First-principles data

hexagonal WSSe (P-6m2, hexagonal), applied [1-100]–[0001] shear of +3.6% | HSE06+D3 | mean distance to the nearest neighbour 2.452 Å | shortest distance from S to its first shell of neighbours 2.402 Å | longest distance from S to its first shell of neighbours 2.405 Å
La3Cu2Au4 (C2/m) | r²SCAN | reflectance (450 nm) 44 % | reflectance (550 nm) 46 % | reflectance (633 nm) 71 % | reflectance (650 nm) 73 %
TaMn2Co3 (Cmmm) | r²SCAN | magnetisation 1.53 T | spin polarisation at Fermi level 77 %
hexagonal Mg5In (P-62m, hexagonal) | r²SCAN | volume 22 Å³ per atom
orthorhombic Sr4MnPdO8 (Cmmm, orthorhombic) | r²SCAN+U | electrons per atom (filled shells, Mn 3d) 4.8 | band centre from the Fermi level (filled shells, Mn 3d) -3.99 eV | electrons per atom (filled shells, Pd 4d) 7.8 | band centre from the Fermi level (filled shells, Pd 4d) -3.99 eV | electrons per atom (filled shells, O 2p) 5.1 | band centre from the Fermi level (filled shells, O 2p) -2.04 eV
cubic KLiTa2O6 (Fm-3m, cubic) | SevenNet-l3i5 (machine-learned potential) | shear modulus (Hill average) 107.1 GPa | Young's modulus (Hill average) 270.7 GPa | highest zone-centre vibration of the computed cell 919.4 cm⁻¹ | Poisson's ratio (Hill average) 0.264 | longitudinal speed of sound in a polycrystal 7.137 km/s | transverse speed of sound in a polycrystal 4.041 km/s
B (Pnnm) | r²SCAN | mean longitudinal polar phonon 52 meV
KLiBe2Cl6 (R-3) | r²SCAN+rVV10 | field gradient's asymmetry (Be) 0.00 | quadrupole coupling size (Be) 1.26 MHz | highest NQR line (Be) 0.630 MHz | field gradient Vzz (Cl) 9.10 ×10²¹ V/m² | field gradient's asymmetry (Cl) 0.52 | quadrupole coupling size (Cl) 18.0 MHz